We ran LDA on BaLa [P-6m2] and found that its lowest ω_opt(Γ) (< 0 if imaginary) is 37.64 1/cm. We ran PBEsol on Sr2MgAl [R3m] and found that its lowest ω_opt(Γ) (< 0 if imaginary) is 84.99 1/cm. We ran PBEsol on NbW2CN2 [Amm2] and found that its lowest ω_opt(Γ) (< 0 if imaginary) is 131.5 1/cm, its EPC constant λ is 0.531 and its mean free path l_e of conduction electrons at 300 K is 5.932 nm. We ran PBEsol on Ag2HfP2 [P-3m1] and found that its lowest ω_opt(Γ) (< 0 if imaginary) is 76.94 1/cm. When LiLu2O3H [Immm] is calculated with MACE-MPA-0 (machine-learned potential), the lowest ω_opt(Γ) (< 0 if imaginary) is 55.83 1/cm. When YHBrI [P63mc] (under an applied pressure of 1 GPa) is calculated with MACE-MPA-0+D3(BJ) (machine-learned potential), the lowest ω_opt(Γ) (< 0 if imaginary) is 23.70 1/cm. We ran SevenNet-l3i5 (machine-learned potential) on AgCo7 [P4/mmm] and found that its lowest ω_opt(Γ) (< 0 if imaginary) is 67.87 1/cm. When Cd2HgZnSe4 [Cm] (under biaxial strain of -1.6% in the (001) plane) is calculated with HSE06, the lowest ω_opt(Γ) (< 0 if imaginary) is 26.87 1/cm. When ZnTeO4 [P2/c] (+2.4% biaxial strain in the (010) plane) is calculated with PBEsol, the lowest ω_opt(Γ) (< 0 if imaginary) is 106.6 1/cm. When CaNiAlSi2 [I-4m2] is calculated with r2SCAN, the lowest ω_opt(Γ) (< 0 if imaginary) is 114.4 1/cm. We ran SevenNet-0 (machine-learned potential) on ZnCu2SnTe3Se [Cm] and found that its lowest ω_opt(Γ) (< 0 if imaginary) is 45.98 1/cm. We ran r2SCAN on La4Ga3Si5 [Cm] and found that its lowest ω_opt(Γ) (< 0 if imaginary) is 73.81 1/cm. We ran r2SCAN+D3(BJ) on Hf2SnS6 [P-3m1] (at 1 GPa) and found that its lowest ω_opt(Γ) (< 0 if imaginary) is 23.19 1/cm. We ran PBEsol on AgCu7 [Fm-3m] and found that its lowest ω_opt(Γ) (< 0 if imaginary) is 94.65 1/cm. We ran MACE-MPA-0 (machine-learned potential) on Ti2Pt2NiCuAl2 [P-4m2] and found that its lowest ω_opt(Γ) (< 0 if imaginary) is -53.98 1/cm. We ran r2SCAN on Mg2CdZnS4 [R3m] and found that its lowest ω_opt(Γ) (< 0 if imaginary) is 39.19 1/cm. We ran HSE06 on CuNb2Sb3 [P-4m2] (+1.5% axial strain in the [001] direction) and found that its lowest ω_opt(Γ) (< 0 if imaginary) is 92.74 1/cm. When Al4As3Sb [Pmm2] (+1% biaxial strain in the (001) plane) is calculated with r2SCAN, the lowest ω_opt(Γ) (< 0 if imaginary) is 75.21 1/cm, the directionally averaged lattice thermal conductivity κ_L at 300 K is 49.95 W/m-K and the isotopically pure lattice thermal conductivity κ_pure at 300 K, averaged over x, y and z is 50.87 W/m-K. We ran SevenNet-l3i5 (machine-learned potential) on BaAgZnAs2 [I-4m2] and found that its lowest ω_opt(Γ) (< 0 if imaginary) is 42.26 1/cm. When GaAl3AsSb3 [Amm2] is calculated with PBEsol, the lowest ω_opt(Γ) (< 0 if imaginary) is 45.01 1/cm. We ran PET-OMat-S (machine-learned potential) on SrHSBr [P63mc] and found that its lowest ω_opt(Γ) (< 0 if imaginary) is 12.00 1/cm. We ran r2SCAN on CsScTe2 [R3m] and found that its lowest ω_opt(Γ) (< 0 if imaginary) is 54.17 1/cm, its directionally averaged lattice thermal conductivity κ_L at 300 K is 2.117 W/m-K, its phonon thermal conductivity perpendicular to the c-axis at 300 K is 2.401 W/m-K, its lattice thermal conductivity in the c direction at 300 K is 1.549 W/m-K and its isotopically pure lattice thermal conductivity κ_pure at 300 K, averaged over x, y and z is 2.135 W/m-K. When Mg3SSe2 [P3m1] is calculated with r2SCAN, the lowest ω_opt(Γ) (< 0 if imaginary) is 35.48 1/cm. We ran PBEsol on LiAuCl2 [I-42d] (with the lattice vectors of LiAgCl2) and found that its lowest ω_opt(Γ) (< 0 if imaginary) is -64.92 1/cm. When K2NaLiZn2O4 [Cm] (with the lattice vectors of Rb2NaLiZn2O4) is calculated with PBEsol, the lowest ω_opt(Γ) (< 0 if imaginary) is 56.71 1/cm, the ε_∞ (isotropic average) is 3.538 and the n_avg (long-wavelength limit, mean over directions) is 1.881. When B4P2AsSb [Pmm2] (at 10 GPa) is calculated with r2SCAN, the lowest ω_opt(Γ) (< 0 if imaginary) is 142.4 1/cm, the directionally averaged lattice thermal conductivity κ_L at 300 K is 240.7 W/m-K and the isotopically pure lattice thermal conductivity κ_pure at 300 K, averaged over x, y and z is 294.5 W/m-K. We ran PBEsol on La4Pd3O8 [I4/mmm] and found that its lowest ω_opt(Γ) (< 0 if imaginary) is 21.73 1/cm. Experimentally, unstrained TiO2 (anatase, I41/amd) has an electronic permittivity of 6.25 (at 600 nm), a refractive index of 2.55 (in air) and a size of the birefringence of 0.073 (at 589 nm). We ran PBEsol on anatase titania [I41/amd] (under biaxial strain of -1% in the (001) plane) and found that its lowest ω_opt(Γ) (< 0 if imaginary) is 155.5 1/cm, its ε_∞ (isotropic average) is 6.672, its n_avg (long-wavelength limit, mean over directions) is 2.583 and its signed birefringence (n_ε − n_ω) is -0.121. When MgHfN2 [Pnma] is calculated with r2SCAN, the lowest ω_opt(Γ) (< 0 if imaginary) is 84.28 1/cm, the directionally averaged lattice thermal conductivity κ_L at 300 K is 25.45 W/m-K and the isotopically pure lattice thermal conductivity κ_pure at 300 K, averaged over x, y and z is 25.89 W/m-K. We ran PBEsol on BeSiAs2 [Pna21] and found that its lowest ω_opt(Γ) (< 0 if imaginary) is 81.22 1/cm. We ran PBEsol on BaZnTe2O7 [Ama2] and found that its lowest ω_opt(Γ) (< 0 if imaginary) is 56.72 1/cm. We ran MACE-MPA-0 (machine-learned potential) on Hf2SnN MAX phase and found that its lowest ω_opt(Γ) (< 0 if imaginary) is 48.24 1/cm.